First-principles data

r2SCAN+rVV10 predicts that 3R-molybdenum diselenide (R3m) has a d_NN(Mo–Se) of 2.53 Å. r2SCAN+rVV10 predicts that CsGdS4Si (P2_12_12_1) has a band gap pressure coefficient of 24.6 meV/GPa, a calculated ∂E_g/∂(ln V) of -0.67 eV, a calculated a_V (lowest direct gap) of -0.74 eV, a volume dependence of the magnetic moment, ∂ln m/∂ln V of 0.00 and an incompressibility K of 27.0 GPa. r2SCAN+rVV10 predicts that a film of cubic TiRu(100) on tetragonal AlInAs2(100) [zincblende (110)], coincidence cell 3 has a minimum atom–atom distance between film and substrate of 2.47 Å and an interface dipole (ID) of -0.760 eV. r2SCAN predicts that Ag2GeS2Se (Cmc2_1) has an effective electron mass in the c direction of 0.12 m_e, an electron effective mass along [010] of 0.19 m_e and an electron effective mass m_e* along the a direction of 0.20 m_e. PBEsol gives AgGe2H6K (Pm) a heat of formation of 0.08 eV/atom. HSEsol predicts that a N2TiW(11-20) slab (P3m1) (slab thickness = 4.6 Å) (remark: doubtful) has a calculated E_gap of 0.23 eV. r2SCAN gives Hf4MnPd (P4/mmm) a d_NN(Hf–Pd) of 2.87 Å and a d_NN(Hf–Mn) of 2.94 Å. r2SCAN gives Al9Ni3Y (R32) an elastic modulus c11 of 231 GPa, an elastic modulus c12 of 65.8 GPa, an elastic modulus c13 of 47.2 GPa, an elastic modulus c33 of 241 GPa, an elastic modulus c44 of 83.5 GPa and an elastic modulus c14 of 0.3 GPa. r2SCAN+rVV10 predicts that a film of hexagonal MoN(10-10) on cubic Fe(100) has a work of separation per unit area of 3.96 J/m2 and a minimum atom–atom distance between film and substrate of 1.81 Å. PBEsol gives Zn_Ni in Co3CuNi3 (P6_3/m) (1/12 substitution) a density of states within about 0.4 eV of the Fermi energy of 1.122 states/eV per atom, a spin polarisation near the Fermi level of -65.76 %, a total magnetization of the cell of 25.98 μ_B and a largest atomic spin magnetic moment of 1.706 μ_B. r2SCAN predicts that the (110) surface of zinc-blende GaAs (F-43m) (ending in GaAs over GaAs, from the bulk band edges) has a surface ionization potential of 5.12 eV. When the (110) surface of GaAs (F-43m) is measured, the surface ionisation energy is 5.47 eV ((110) face, 300 K, photoelectric threshold). HSE06 gives Au2BiK4P (Amm2) (under uniaxial strain of +2% in the [100] direction) a volume of 33.1 Å³ per atom. r2SCAN+rVV10 predicts that C20H14CdO10 (P-1) has an electron effective mass for density of states calculations of 9.5 m_e, an effective density of states at the conduction band edge at room temperature of 7.3e+20 cm^-3, an energy separation to the next conduction band of 0.28 eV, an effective mass (holes) of 9.4 m_e, a density of states effective mass of holes of 9.1 m_e and an effective density of states in the valence band at room temperature of 6.9e+20 cm^-3. r2SCAN gives AgCa2Ni4Sn3 (P-4m2) a volume of 19.3 Å³ per atom. HSE06 predicts that AlN2Sc (P4/nmm) (at 3 gigapascals) has a volume change of -1.269 %. HSE06 predicts that CrITe (P3m1) has a calculated min. direct gap of 1.68 eV and a bandgap calculated with spin–orbit coupling (SOC) of 0.64 eV. derived from AMSET without the carriers' screening of phonons (r2SCAN's bands fitted to HSE06's, with spin-orbit coupling), and from the phonons' Boltzmann equation (r2SCAN) gives Cd2CuGaTe4 (I-42m) a maximum p-type thermoelectric figure of merit at 600 K (κ_L scaled from 300 K) of 0.394. r2SCAN+rVV10 predicts that neutral Ar_i in CrF6Hg (R-3) (32-atom cell, chemical potentials of the pure elements) has a formation enthalpy of 1.37 eV. r2SCAN+U gives MgMn2MoO6 (R-3m) a magnetic moment of 0.00 Bohr magnetons per atom. optB88-vdW gives GaLaPdZn (R3m) a volume of 21.3 Å³ per atom. r2SCAN+U predicts that O48RhTi23 (Cm) has a G-modulus of 66 GPa and an elastic modulus of 179 GPa. r2SCAN gives BaSr3O4 (Pm-3m) a K/μ of 1.70, a longitudinal wave speed c_L of 5.45 km/s, a shear wave velocity of 3.13 km/s, an average acoustic velocity of 3.48 km/s, a Θ_D of 393 K and a minimum lattice thermal conductivity of 0.94 W m-1 K-1. r2SCAN predicts that CaNb2O8Ta (Cmmm) has a magnetic moment of 0.08 Bohr magnetons per atom. r2SCAN gives AuCuY2 (P2_1/m) a DOS(E_F) (with SOC) of 0.71 per eV per atom. PET-OMAD-S (machine-learned potential) gives AuSbSn2 (R-3m) an arithmetic mean of the Voigt and Reuss shear moduli of 21.09 GPa, an E_Hill of 57.19 GPa, an elastic modulus C11 of 95.38 GPa, an elastic modulus C12 of 43.78 GPa, an elastic modulus C13 of 58.62 GPa and an elastic modulus C33 of 83.03 GPa. r2SCAN predicts that Na2Zn(SeO4)2·2H2O (P-1) (at T = 300 K) has a phonon frequency at 50% of cumulative κ_lat (grain size 100 nm) of 61 cm⁻¹ and a phonon frequency at 90% of cumulative κ_lat (grain size 100 nm) of 173 cm⁻¹. PBEsol predicts that Ca2O4Ti (Pbam) (remark: without LO-TO splitting) has a highest-frequency Γ mode without LO–TO splitting of 666 cm⁻¹. r2SCAN gives an Al23Ni6Y4(20-1) slab (C2/m) (outermost layer Al, subsurface Al and Al and, on the other side, outermost layer Al, subsurface YNi) an average surface energy of 1.62 J/m2 and a mean direction-averaged surface stress (tensile positive) of 1.4 N/m. r2SCAN+rVV10 gives AgBa2NpSe5 (Cmc2_1) a Np-projected spin moment magnitude from a calculation with spin-orbit coupling of 2.58 μ_B. r2SCAN+rVV10 predicts that C6H8CaO7 (C2/m) has an EFG V_zz (Ca) of 1.36 ×10²¹ V/m², a Ca-site field-gradient asymmetry parameter of 0.49, an absolute value of the nuclear quadrupole coupling constant of calcium of 1.34 MHz and a highest nuclear quadrupole resonance frequency of calcium of 0.280 MHz. r2SCAN predicts that Zr6NiAu2 (P-62m) has a Zr 4d orbital occupancy per atom of 3.1, a normalized first moment of the occupied Zr 4d projected density of states about E_F of -1.63 eV, a Ni 3d orbital occupancy per atom of 8.7, a normalized first moment of the occupied Ni 3d projected density of states about E_F of -2.84 eV, an Au 5d orbital occupancy per atom of 9.5 and a normalized first moment of the occupied Au 5d projected density of states about E_F of -5.28 eV. r2SCAN predicts that alpha-Li3O12P3Sc2 has a Sc 3d orbital occupancy per atom of 1.2, an occupied Sc 3d band center relative to the valence band maximum of -3.32 eV, a P 3p orbital occupancy per atom of 1.0, an occupied P 3p band center relative to the valence band maximum of -4.92 eV, an O 2p orbital occupancy per atom of 5.1 and an occupied O 2p band center relative to the valence band maximum of -2.59 eV.